Simulation summary

* Zn3Au2Ag2 (C2/m): r²SCAN G 27.2 GPa, modulus of elasticity in tension 75.4 GPa, Poisson's ratio (μ) 0.39, mass per unit volume 12 g/cm3, bulk modulus (K) 111 GPa, universal anisotropy index (5G_V/GR + KV/KR − 6) 1.7
* B2Al2PSb2As (C2): r2SCAN-L ΔEf 0.01 eV per atom